NaMgBiI6 in P312 was studied in r2SCAN meta-GGA, where its volume of the unit cell equals 359.0 Å³, its number of formula units Z equals 1 and its volume per atom equals 39.89 Å³.
RbMgCl3 in Pm-3m, cubic was studied in r2SCAN+rVV10, where its conventional cell volume equals 122.6 Å³ and its number of atoms in the cell equals 5.
Al4PN3 in P-43m was studied in DFT (PBEsol), where its volume of the unit cell equals 101.0 Å³, its number of atoms in the cell equals 8 and its volume per atom equals 12.62 Å³.
CaFe2Ga2C in P4/mmm, tetragonal was studied in r2SCAN meta-GGA, where its cell volume V (Z = 1) equals 86.04 Å³.
HgTe in F-43m was studied in HSE06 hybrid DFT, where its unit cell volume equals 282.8 Å³, its number of formula units Z equals 4 and its volume per atom equals 35.35 Å³.
Within HSE06+D3, CuAlSi2P4 in I-42m, tetragonal is found to have a volume of the unit cell of 285.9 Å³, a number of atoms in the cell of 16 and a volume per atom of 17.87 Å³.
Within r2SCAN+D3(BJ), In3GaTeSe3 in Pm, monoclinic is found to have a volume of the unit cell (8 atoms) of 239.5 Å³.
ordered TiSi0.5Ge0.5 in Pmmm, orthorhombic was studied in PET-OMat-S (machine-learned potential), where its volume of the unit cell (4 atoms) equals 61.85 Å³.
NbBi2Sb in Pccm was studied in r2SCAN+rVV10, where its conventional cell volume equals 850.2 Å³ and its number of atoms in the cell equals 32.
PtFe2O4 in Imma, orthorhombic was studied in PBE+U, where its conventional cell volume equals 337.1 Å³ and its number of atoms in the cell equals 28.
Ba3LaN2Br in R3m, rhombohedral was studied in r2SCAN+rVV10, where its cell volume (hexagonal axes) equals 618.2 Å³ and its number of formula units Z equals 3.
Within rMS-RPBEl, CuSO4 in I-4, tetragonal (remark: doubtful: it relaxed to a cell whose proportions differ from the given one's by over 8%) is found to have a unit cell volume (12 atoms) of 171.3 Å³ and a volume per atom of 14.28 Å³.